First-principles data

We ran SevenNet-0 (machine-learned potential) on GaIrO4 (Cmmm) and found that its conventional cell volume (12 atoms) is 130.3 Å³.
When antimony(III) phosphate (SbPO4) (Cmcm) is calculated with OFR2, the conventional cell volume (Z = 4) is 323.9 Å³.
When Mn6Sn2C (Fm-3m) is calculated with r2SCAN, the conventional cell volume is 533.5 Å³ and the number of atoms in the cell is 36.
When Ca5Ga2N4 (Cmce) is calculated with PBEsol, the conventional cell volume is 753.1 Å³ and the number of atoms in the cell is 44.